Q: What does SevenNet-0 (machine-learned potential) give for InYSSe [#160]?
A: The softest optical mode frequency at q = 0 (negative if unstable) is 44.38 cm-1.

Task: estimate the r2SCAN+U result for Au$_3$NiO$_6$ [#15] (remark: the magnetic order is undecided).
Answer: magnetic moment 0.1 μB per atom

Task: estimate the r2SCAN result for Sc3ZrP4 [Cmmm].
Answer: elastic stiffness constant C$_{44}$ 62.6 GPa, elastic stiffness constant C$_{55}$ 108 GPa and elastic stiffness constant C$_{66}$ 62.5 GPa

Task: estimate the r2SCAN result for MgFe3B4 [Cmcm].
Answer: net magnetization 0.21 T and spin polarization at E$_F$ -26 %